| Crystal | Space group | System | Functional | Cleavage energy [J/m^2] |
|---|---|---|---|---|
| InSe₂ | C2/m | freestanding sheet, 3L | HSE06+D3 | 0.26 |
| GeAs₂Te₄ | R3̄m | freestanding sheet, 1 monolayer | rVV10 | 0.46 |
| VSnS₄ | Pmn2₁ | freestanding sheet, 2L | r2SCAN+D3(BJ) | 0.37 |
| TeAsCl | P3m1 | freestanding sheet, 2L | PET-MAD-S 1.6+D3(BJ) (machine-learned potential) | 0.51 |
| HfSnPtSe₆ | Cm | freestanding sheet, 1 monolayer | r2SCAN+D3(BJ)-ATM | 0.27 |
| ordered W₀.₈Mo₀.₂S₁.₂Te₀.₈ | Cm | freestanding sheet, 1 monolayer | PET-MAD-S 1.6+D3(BJ) (machine-learned potential) | 0.43 |
| InTe | R3̄m | freestanding sheet, 2L | HSE06+D3 | 0.17 |
| Ga₆Se₅S | Cm | freestanding sheet, 2L | r2SCAN+D3(BJ) | 0.30 |
| MgPSe₃ | R3̄ | freestanding sheet, 3L | PET-OMat-S+D3(BJ) (machine-learned potential) | 0.33 |
| PoHgSe₂ | C2/m | freestanding sheet, 2L | HSE06+D3 | 0.38 |
| CaTlBr₃ | P2₁/m | freestanding sheet, 1 monolayer | rVV10 | 0.31 |
| SbSeCl | P6₃mc | freestanding sheet, 3L | r2SCAN+D3(BJ) | 0.33 |
| Mo₃S₂Se₃Te | Cm | freestanding sheet, 1 monolayer | rVV10 | 0.48 |
| Hf₃S₄Se₂ | P31m | freestanding sheet, 4L | HSE06+D3 | 0.26 |
| Ga₂Se₅ | C2/m | freestanding sheet, 2L | HSE06+D3 | 0.20 |
| InGaSe2 | P3m1 | sheet, 1 layer | PET-OMat-S+D3(BJ) (machine-learned potential) | 0.30 |